Calculated properties

According to r²SCAN, barium titanium oxide (Ba2TiO4) (C2/m, no. 12) (temperature: 200) has a κ_L along the highest-κ direction at 200 K (r2SCAN, BTE) of 2.28 W/m-K, a κ_lat along the lowest-conductivity axis (T = 200 K, BTE, r²SCAN) of 1.63 W/m-K, a r2SCAN Boltzmann-transport lattice thermal conductivity anisotropy (highest/lowest direction) at 200 K of 1.40 and a lattice contribution to the thermal conductivity at 200 K (directional average, single isotope per element, r2SCAN + BTE) of 1.88 W/m-K.